First-principles data

Task: estimate the LAK result for AgTl2AlF6 in No. 225.
Answer: unit cell volume 624.8 Å³ and number of formula units Z 4

Q: What does PW91 give for CdMnBi2 in No. 129?
A: The cell volume V is 206.8 Å³, the number of atoms in the cell is 8 and the volume per atom is 25.85 Å³.

Q: What does DFT-r2SCAN give for Mg4Cd2In2Te in No. 139?
A: The volume of the conventional unit cell (18 atoms) is 417.2 Å³ and the volume per atom is 23.18 Å³.

Q: What does DFT-PBEsol give for MgHgZn2O4 in No. 156?
A: The unit cell volume is 103.2 Å³, the number of atoms in the cell is 8 and the volume per atom is 12.90 Å³.

Q: What does DFT-r2SCAN give for Ca3La2Pb3 in No. 193?
A: The unit cell volume (16 atoms) is 561.1 Å³.

Task: estimate the SevenNet-l3i5 (machine-learned potential) result for TiSiO4 (titanium orthosilicate) in No. 14.
Answer: unit-cell volume (Z = 2) 111.3 Å³ and volume per atom 9.272 Å³

Task: estimate the DFT-HSE06 result for NaLiCO3 (sodium lithium carbonate) in No. 174.
Answer: unit cell volume (18 atoms) 196.4 Å³

Q: What does DFT-r2SCAN give for LaCm4N5 in No. 79?
A: The volume of the unit cell (20 atoms) is 331.8 Å³ and the volume per atom is 16.59 Å³.

Q: What does r2SCAN+rVV10 give for Al2TeS2 in No. 109?
A: The unit-cell volume is 503.4 Å³ and the number of formula units Z is 4.

Task: estimate the MACE-MPA-0 (machine-learned potential) result for Cu2GaAlO4 in No. 164.
Answer: cell volume 86.90 Å³ and number of formula units Z 1

Task: estimate the DFT-PBEsol result for cubic RbCdF3 in Pm-3m.
Answer: volume of the unit cell 85.81 Å³ and number of atoms in the cell 5

Task: estimate the DFT-r2SCAN result for Mg4Ge2SnSiN8 in C2.
Answer: unit-cell volume 382.6 Å³, number of atoms in the cell 32 and volume per atom 11.95 Å³

Task: estimate the rVV10 result for Sn5PbSe8 in No. 12.
Answer: cell volume (28 atoms) 787.5 Å³

Q: What does DFT-PBE give for Pt2NiCu in No. 187?
A: The volume of the unit cell (4 atoms) is 55.43 Å³.

Task: estimate the r2SCAN+rVV10 result for ScWP2 in No. 1.
Answer: unit cell volume (Z = 19) 1270 Å³

Q: What does vdW-DF3-opt2 give for GeTe2 (germanium ditelluride) in No. 60?
A: The volume of the conventional unit cell (12 atoms) is 359.9 Å³.